Simulation summary

Q: What does GGA-PBEsol give for MgSn2 [C2/m]?
A: The unit cell volume (6 atoms) is 148.0 Å³.

Task: estimate the r²SCAN result for La2Bi2Ti3O12 [Pc, No. 7].
Answer: unit cell volume (38 atoms) 486.8 Å³ and volume per atom 12.81 Å³

Task: estimate the GGA-PBE result for M-type lutetium tantalate [C2/c, No. 15].
Answer: unit cell volume (24 atoms) 284.3 Å³

Q: What does LDA give for PdPt3Te4 [Cm]?
A: The unit cell volume (Z = 2) is 354.0 Å³ and the volume per atom is 22.12 Å³.

Task: estimate the LAK result for VW2Si6 [Fmmm, No. 69].
Answer: unit cell volume 479.6 Å³ and number of atoms in the cell 36

Task: estimate the r²SCAN result for SrAu2Ga [P63/mmc].
Answer: unit cell volume 188.4 Å³ and number of atoms in the cell 8

Q: What does r²SCAN give for Ca3SiO4I2 [P-1]?
A: The unit cell volume is 443.0 Å³ and the number of atoms in the cell is 20.

Task: estimate the MACE-MPA-0 (machine-learned potential) result for sodium bismuth titanate [C2/m, No. 12].
Answer: unit cell volume 318.8 Å³, number of formula units Z 2 and volume per atom 15.94 Å³

Task: estimate the r²SCAN result for In7Ga5O18 [Cm, No. 8].
Answer: unit cell volume 756.6 Å³, number of formula units Z 2 and volume per atom 12.61 Å³

Q: What does r²SCAN+U give for magnesium orthovanadate [Cmce, No. 64]?
A: The unit cell volume (52 atoms) is 572.0 Å³.

Task: estimate the r²SCAN result for 2-manganese tetraphosphide [P-1, No. 2].
Answer: unit cell volume 145.5 Å³, number of atoms in the cell 10 and volume per atom 14.55 Å³

Task: estimate the LDA result for MoSn3S8 [Pm, No. 6].
Answer: unit cell volume 248.1 Å³ and number of atoms in the cell 12

Task: estimate the r²SCAN+U result for PbNiPuO6 [P-31c, No. 163].
Answer: unit cell volume 238.1 Å³, number of formula units Z 2 and volume per atom 13.23 Å³

Task: estimate the GGA-PBEsol result for ZrTiSi2 [Pmc21, No. 26].
Answer: unit cell volume 128.0 Å³, number of formula units Z 2 and volume per atom 16.00 Å³

Task: estimate the r²SCAN result for KMg4Ge2Sb [P4/mmm, No. 123].
Answer: unit cell volume (8 atoms) 199.0 Å³

Task: estimate the r²SCAN result for LuNiAlSi2 [I-4m2].
Answer: unit cell volume (10 atoms) 153.1 Å³

Task: estimate the PET-OMat-S (machine-learned potential) result for LaAu2Si2 [P4/nmm].
Answer: unit cell volume (10 atoms) 199.8 Å³ and volume per atom 19.98 Å³

Q: What does r²SCAN give for LaZnGe [P63/mmc]?
A: The unit cell volume (Z = 4) is 278.0 Å³ and the volume per atom is 23.17 Å³.

Task: estimate the revPBE result for Zn2AsI [P-6m2, No. 187].
Answer: unit cell volume (4 atoms) 96.90 Å³

Task: estimate the PET-OMAD-S (machine-learned potential) result for Ta3V3N10 [Amm2].
Answer: unit cell volume (32 atoms) 370.8 Å³

Q: What does r²SCAN give for Ba2GaNbO6 [Fm-3m, No. 225]?
A: The unit cell volume (40 atoms) is 524.4 Å³.

Q: What does PET-OMat-S (machine-learned potential) give for CsNaMg2P2 [P4mm, No. 99]?
A: The unit cell volume is 165.8 Å³ and the number of atoms in the cell is 6.

Task: estimate the PET-MAD-S 1.6+D3(BJ) (machine-learned potential) result for Bi3SbS6 [R3m].
Answer: unit cell volume (hexagonal axes, 30 atoms) 763.3 Å³

Task: estimate the GGA-PBEsol result for ordered NaCl0.75Br0.25 [Pm-3m, No. 221].
Answer: unit cell volume 184.5 Å³ and number of atoms in the cell 8